crystal; symmetry; theory; remark; E_form [eV per atom]
(NH4)2C2O4·H2O; P2_12_12, orthorhombic; r²SCAN; -; -0.84
C6H7FO3; P1, triclinic; DFT-LDA; doubtful: it includes the strain energy of another functional's geometry; -0.48
SbAlPAs; Cm; GGA-PBEsol; -; -0.06
FrNa4Br5; Immm; HSE; -; -1.70